compound & space group & system & functional & deepest defect transition level, from the nearer of the VBM and CBM [eV] & donor ionization energy [eV] & acceptor level above the VBM [eV] & E$_f$(H_i⁺, E$_F$ = E$_{VBM}$) [eV] \\
\hline
Ba3In2Sb4 & Pnnm & interstitial H & r²SCAN+rVV10, against HSE06's band edges & 0.11 & 0.11 & 0.36 & 0.96 \\